Computed values

Cd2Tl5Te5 [C2/m, #12], start: PBEsol; G0W0 from PBEsol; quasiparticle weight Z at the Fermi level by G0W0 from PBEsol: 0.693; narrowing of the bands at the Fermi level by G0W0 from PBEsol: -9 %; occupied bandwidth by G0W0 from PBEsol: 6.65 eV